DFT results

Gd3Co2Ge3 in Cmcm by r²SCAN => volume of the unit cell 628.5 Å³, number of formula units Z 4, volume per atom 19.64 Å³
trigonal MnSbTe in P3m1 by r2SCAN+rVV10 => volume of the unit cell 75.36 Å³, number of atoms in the cell 3
trigonal Hf₃C₂F in P-3m1 by r2SCAN-L => volume of the unit cell (Z = 1) 79.35 Å³
rhombohedral Zn₄SSeTe₂ in R3m by Stillinger-Weber (force field) => volume of the unit cell (hexagonal axes) 598.3 Å³, number of formula units Z 3
NiAs-type vanadium(II) sulfide in P6₃/mmc by TPSS => volume of the unit cell (4 atoms) 53.07 Å³
hexagonal Co₃W₂Si in P6₃/mmc by r²SCAN => volume of the unit cell (12 atoms) 141.6 Å³, volume per atom 11.80 Å³
hexagonal MoHf₄N₃ in P6₃/mmc by mBEEF => volume of the unit cell 211.3 Å³, number of atoms in the cell 16, volume per atom 13.21 Å³
cubic LaSrKTeO₆ in F-43m by GGA-PBE => volume of the unit cell (40 atoms) 617.1 Å³, volume per atom 15.43 Å³
tetragonal Rh₅Mg₂GeSi₂ in P4/mbm by r²SCAN => volume of the unit cell 291.2 Å³, number of atoms in the cell 20
orthorhombic Pt₅Rh₃Ag in Fmm2 by GGA-PBEsol => volume of the unit cell (Z = 4) 528.1 Å³
rhombohedral LiAg₄F₅ in R-3m by SevenNet-0 (machine-learned potential) (remark: doubtful: it relaxed to a cell whose proportions differ from the given one's by over 8%) => volume of the unit cell (hexagonal axes) 415.9 Å³, number of formula units Z 3
Ba2Ta2O7 in C2/m by GGA-PBEsol => volume of the unit cell (Z = 2) 429.0 Å³, volume per atom 19.50 Å³
tetragonal RbBrF in I4/mmm by GGA-PBEsol => volume of the unit cell (12 atoms) 314.6 Å³, volume per atom 26.21 Å³
triclinic WScCa₂S₃O₃ in P1 by HSE => volume of the unit cell 173.0 Å³, number of atoms in the cell 10
CuAu-I ordered GaInAs₂ in P-4m2 by r2SCAN+D4 => volume of the unit cell 101.0 Å³, number of formula units Z 1, volume per atom 25.25 Å³
orthorhombic CuLuPbSe₂S in Pnma by r²SCAN => volume of the unit cell (Z = 4) 554.2 Å³
Co5Cu2Ti7 in P4/mmm by GGA-PBEsol => volume of the unit cell (Z = 1) 181.7 Å³
CdCl2-type NiCl2 in R-3m by r2SCANh => volume of the unit cell (hexagonal axes, Z = 3) 188.6 Å³, volume per atom 20.96 Å³
orthorhombic Co₂MnB in Cmcm by r²SCAN => volume of the unit cell (Z = 4) 156.3 Å³
orthorhombic Hf₂TiGe₆ in C222 by SevenNet-0 (machine-learned potential) => volume of the unit cell (Z = 2) 309.6 Å³, volume per atom 17.20 Å³
tetragonal gallium mononitride in P4₂/mnm by GFN1-xTB (tight binding) => volume of the unit cell (8 atoms) 108.9 Å³
monoclinic strontium nickel tungstate in P2 by r2SCAN+U => volume of the unit cell 147.0 Å³, number of atoms in the cell 10, volume per atom 14.70 Å³
wurtzite InP in P63mc by GGA-PBEsol => volume of the unit cell 101.3 Å³, number of formula units Z 2
Sr2Pd3CuSb4 in P-4m2 by r²SCAN => volume of the unit cell 232.7 Å³, number of atoms in the cell 10
cubic AlPd₂Y in Fm-3m by r²SCAN => volume of the unit cell (16 atoms) 287.5 Å³, volume per atom 17.97 Å³
B2 AuY in Pm-3m by vdW-DF3-opt2 => volume of the unit cell (Z = 1) 45.54 Å³
zinc-blende ZnS in F-43m by PET-OMat-S (machine-learned potential) => volume of the unit cell 161.6 Å³, number of formula units Z 4
tetragonal Fe₂LaSi₂ in I4/mmm by HSE => volume of the unit cell 160.5 Å³, number of atoms in the cell 10, volume per atom 16.05 Å³
triclinic ScPdZnF₇ in P-1 by r²SCAN => volume of the unit cell 1046 Å³, number of formula units Z 8
tetragonal Cu₅Se₃ in P4₂/mnm by r2SCAN+rVV10 => volume of the unit cell (32 atoms) 529.0 Å³, volume per atom 16.53 Å³
Fe2P-type Pt₂Ge by SCAN+rVV10 => volume of the unit cell (9 atoms) 134.7 Å³
Ca2AgAl7 in P4mm by BLYP => volume of the unit cell 220.8 Å³, number of formula units Z 1